{"formula": "BAl3P4", "sg": "Cc", "xc": "LDA", "cell volume (32 atoms) [Å³]": 563.8}
{"formula": "tetragonal yttrium orthoniobate", "xc": "SevenNet-l3i5 (machine-learned potential)", "unit cell volume [Å³]": 308.6, "number of formula units Z": 4}
{"formula": "TiCoSn", "sg": "P-62m", "xc": "r2SCAN", "volume of the conventional unit cell [Å³]": 141.3, "number of formula units Z": 3, "volume per atom [Å³]": 15.70}
{"formula": "sodium hexafluorophosphate", "sg": "R-3", "xc": "PBEsol", "remark": "doubtful", "unit cell volume (hexagonal axes, Z = 3) [Å³]": 316.6}
{"formula": "CoNiGeSi", "sg": "Pmc21", "xc": "PBE", "cell volume (8 atoms) [Å³]": 101.8}
{"formula": "InAlO3", "sg": "R3c", "xc": "LAK", "cell volume (hexagonal axes) [Å³]": 311.0, "number of atoms in the cell": 30}
{"formula": "Li(AsF5)15(BF4)", "sg": "P3m1", "xc": "rev-vdW-DF2", "unit cell volume (96 atoms) [Å³]": 1447}
{"formula": "2H-WS2", "sg": "P63/mmc", "xc": "LDA", "cell volume V [Å³]": 101.4, "number of atoms in the cell": 6}
{"formula": "KScO2", "sg": "P63/mmc", "xc": "PET-OMat-S (machine-learned potential)", "unit cell volume (8 atoms) [Å³]": 112.5}
{"formula": "TaAu", "sg": "P4/nmm", "xc": "HSE06", "unit cell volume (4 atoms) [Å³]": 70.33}
{"formula": "RbTbSe2", "sg": "R-3m", "xc": "rev-vdW-DF2", "volume of the conventional unit cell (hexagonal axes) [Å³]": 364.4, "number of formula units Z": 3}
{"formula": "Zr3TiAu4", "sg": "P4mm", "xc": "r2SCAN", "cell volume V [Å³]": 153.5, "number of atoms in the cell": 8, "volume per atom [Å³]": 19.19}